Simulation summary

Crystal, Space group, Case, Functional, Remark, Result
rhombohedral intermetallic RuNi2Ag, R-3m, -, PBEsol, -, wavenumber of the lowest-lying optical phonon at the Brillouin zone centre (negative if imaginary) 70.69 cm^-1
monoclinic intermetallic Co2NiAl3, C2/m, -, r2SCAN, -, wavenumber of the lowest-lying optical phonon at the Brillouin zone centre (negative if imaginary) 167.8 cm^-1
orthorhombic intermetallic MnFeInGa, Pmmm, (010)-plane biaxial strain: -1%, SevenNet-l3i5 (machine-learned potential), doubtful: it relaxed to a cell whose proportions differ from the given one's by over 8%, wavenumber of the lowest-lying optical phonon at the Brillouin zone centre (negative if imaginary) 71.16 cm^-1
GaAl6P6As, R3m, -, PET-MAD-S 1.6 (machine-learned potential), -, wavenumber of the lowest-lying optical phonon at the Brillouin zone centre (negative if imaginary) 47.69 cm^-1
cubic rubidium sodium mercury fluoride Rb2NaHgF6, Fm-3m, -, HSE06, -, wavenumber of the lowest-lying optical phonon at the Brillouin zone centre (negative if imaginary) -476.6 cm^-1
rhombohedral BaBiO3, R-3, uniaxial [0001] strain of +0.8%, PBEsol, -, wavenumber of the lowest-lying optical phonon at the Brillouin zone centre (negative if imaginary) -45.03 cm^-1
CoPdAg2In, P3m1, -, HSE06, -, wavenumber of the lowest-lying optical phonon at the Brillouin zone centre (negative if imaginary) 88.62 cm^-1
orthorhombic calcium germanide CaGe, Cmcm, -, r2SCAN, -, wavenumber of the lowest-lying optical phonon at the Brillouin zone centre (negative if imaginary) 90.63 cm^-1
tetragonal In4GeS3, I4/mmm, -, PBEsol, -, wavenumber of the lowest-lying optical phonon at the Brillouin zone centre (negative if imaginary) 48.95 cm^-1
TaNi2Al, Fm-3m, "+1% biaxial strain in the (001) plane, other dimensions held", EAM (force field), -, wavenumber of the lowest-lying optical phonon at the Brillouin zone centre (negative if imaginary) 172.6 cm^-1
MgHg2Zn3S6, P3m1, -, r2SCAN, -, wavenumber of the lowest-lying optical phonon at the Brillouin zone centre (negative if imaginary) 20.47 cm^-1
orthorhombic intermetallic Ta5Pt, Cmmm, -, PBEsol, -, wavenumber of the lowest-lying optical phonon at the Brillouin zone centre (negative if imaginary) 84.22 cm^-1
AuAs3O8, C2/m, -, PBEsol, -, wavenumber of the lowest-lying optical phonon at the Brillouin zone centre (negative if imaginary) -82.52 cm^-1
tetragonal ordered Mg0.5Zn0.5S0.5Se0.5, P-4m2, +3% biaxial (001) strain at constant perpendicular cell length, r2SCAN, -, wavenumber of the lowest-lying optical phonon at the Brillouin zone centre (negative if imaginary) 60.59 cm^-1; ε∞ (isotropic average) 4.903; direction-averaged n(0) 2.214; birefringence (ne − no) -0.048
trigonal ordered Mg0.5Zn0.5Se, P3m1, -, PBEsol+D3, -, wavenumber of the lowest-lying optical phonon at the Brillouin zone centre (negative if imaginary) 39.76 cm^-1
tetragonal AgZnAsO4, I-4, +1.5% biaxial (001) strain at constant perpendicular cell length, PBEsol, -, wavenumber of the lowest-lying optical phonon at the Brillouin zone centre (negative if imaginary) 42.55 cm^-1; ε∞ (isotropic average) 3.900; direction-averaged n(0) 1.975; birefringence (ne − no) -0.099